KPbSb (P63mc, #186) was studied in r2SCAN+rVV10, where its principal EFG component V_zz at the Sb site equals -12.6 ×10²¹ V/m², its η of the EFG at Sb equals 0.00, its absolute value of eQV_zz/h at the antimony nucleus equals 165 MHz and its highest Sb NQR frequency equals 49.6 MHz.
cubic antiperovskite Sr3AsN was studied in r2SCAN+rVV10, where its principal EFG component V_zz at the Sr site equals -23.1 ×10²¹ V/m², its η of the EFG at Sr equals 0.00, its absolute value of eQV_zz/h at the strontium nucleus equals 171 MHz, its highest Sr NQR frequency equals 28.4 MHz, its principal EFG component V_zz at the As site equals 0.00 ×10²¹ V/m² and its principal EFG component V_zz at the N site equals 0.00 ×10²¹ V/m².
Ca4GeSi (R-3m, #166) was studied in r2SCAN, where its principal EFG component V_zz at the Ge site equals 0.033 ×10²¹ V/m², its η of the EFG at Ge equals 0.00, its absolute value of eQV_zz/h at the germanium nucleus equals 0.156 MHz, its highest Ge NQR frequency equals 0.026 MHz and its principal EFG component V_zz at the Si site equals 0.00 ×10²¹ V/m².
Zr12Co5Bi (Immm) was studied in r2SCAN, where its principal EFG component V_zz at the Bi site equals -8.73 ×10²¹ V/m², its η of the EFG at Bi equals 0.30, its absolute value of eQV_zz/h at the bismuth nucleus equals 89.0 MHz and its highest Bi NQR frequency equals 14.7 MHz.